With DFT-r2SCAN, we obtain for Ta2ON2 (space group Pbca) a volume per atom of 11.7 A^3/atom.
Calculations on V2NiRh5 (space group I4/mmm) with DFT-r2SCAN yield a bulk modulus of 266 GPa.
Calculations on MoAgTeO₆ (space group P-31c) with DFT-r2SCAN yield a shear modulus of 22.0 GPa, a Young's modulus E of 60.3 GPa, a Poisson's ratio ν of 0.37, a ρ of 5.87 g/cm³, a bulk modulus of 56.7 GPa and an elastic anisotropy (universal index) of 4.9.
Calculations on C₂H₈N₈O₆Sr (space group C2/c) with r2SCAN+rVV10 yield a Vzz at the Sr nucleus of -2.21 ×10²¹ V/m², an EFG asymmetry parameter η at the Sr site of 0.98, a magnitude of e²qQ/h at the Sr site of 16.3 MHz, a highest nuclear quadrupole resonance frequency of strontium of 2.49 MHz, a Vzz at the C nucleus of 1.49 ×10²¹ V/m² and an EFG asymmetry parameter η at the C site of 0.34.
Calculations on Cr₄CoZnO₈ (space group F-43m) with DFT-HSE06 yield a magnitude of the largest Co magnetic moment within atomic spheres of 2.51 μB and a magnitude of the largest Cr magnetic moment within atomic spheres of 2.46 μB.
With r2SCAN with HSE06 band edges, we obtain for scandium on the yttrium site in ScYO₃ (space group P6₃cm) (4b site (1/3, 2/3, 0.04)) a zero-phonon line for electron capture in charge state +1 of 4.22 eV, a lattice reorganization energy λ (e⁻ capture, initial q = +1) of 0.85 eV, a mean energy of the phonons coupled to electron capture by a center of charge +1 of 60 meV, a lower limit on the Huang–Rhys factor for electron capture by a center of charge +1 of 14.3, a classical energy barrier to non-radiative electron capture by the defect in charge state +1 of 3.34 eV and a PL peak position for radiative electron capture by the +1 charge state of 3.37 eV.
Calculations on SeO2 (space group P42/mbc) (at 3 GPa) with r2SCAN+D3(BJ) yield a volume change of -7.655 %.
With r2SCAN+U, we obtain for CuMn₂P₃O₁₂ (space group P-1) a root mean square displacement (RMSD) of P along the crystallographic a axis at 298 K of 0.068 Å, an rms displacement of P along the b axis at 298 K of 0.067 Å, a r.m.s. amplitude of thermal vibration of P along the c-axis at T = 298 K of 0.067 Å, a root mean square displacement (RMSD) of O along the crystallographic a axis at 298 K of 0.101 Å, an rms displacement of O along the b axis at 298 K of 0.103 Å and a r.m.s. amplitude of thermal vibration of O along the c-axis at T = 298 K of 0.102 Å.
Calculations on CaSr₂Cs₃F₉ (space group P-3m1) with DFT-r2SCAN yield a CBM effective mass of 0.47 m_e.
Calculations on AuCuBi2O2Se2 (space group P-4m2) with DFT-HSE06 yield a ΔHf of -0.61 eV atom⁻¹.
With r2SCAN+rVV10, we obtain for Cd2ZnTe2Se (space group Cmc21) a dNN(Zn–Se) of 2.45 Å, a dNN(Zn–Te) of 2.64 Å and a dNN(Cd–Se) of 2.65 Å.
With SevenNet-0 (machine-learned potential), we obtain for Y4PdZn (space group P4/mmm) a volume per atom of 26.1 A^3/atom.
Calculations on ordered CdSnSb₀.₅P₁.₅ (space group C2) with r2SCAN+rVV10 yield a ΔHf of -0.11 eV atom⁻¹.
Calculations on NiMoTiHf (space group F-43m) with PET-OMat-S (machine-learned potential) (remark: without LO-TO splitting) yield a highest phonon wavenumber at q = 0 (without LO–TO splitting) of 226 cm-1.
Calculations on ScTi4Co5 (space group P4/mmm) with DFT-r2SCAN yield a Vzz at the Sc nucleus of -1.67 ×10²¹ V/m², an EFG asymmetry parameter η at the Sc site of 0.00, a magnitude of e²qQ/h at the Sc site of 8.88 MHz and a highest nuclear quadrupole resonance frequency of scandium of 1.90 MHz.
With DFT-HSE06, we obtain for In₂O₅As (space group P-1) a calculated E_gap of 2.85 eV.